Calculated properties

r2SCAN meta-GGA gives As1 O5 P1 (No. 19) an electron effective mass along [100] of 0.47 m_e, a conduction-band effective mass along c of 0.53 m_e and an electron effective mass along the b axis of 0.61 m_e.
r2SCAN meta-GGA predicts that LaAl2CmO6 (No. 44) has an absolute local spin moment on curium including SOC of 6.29 Bohr magnetons and a total spin magnetic moment with spin-orbit coupling of 6.83 μB per formula unit.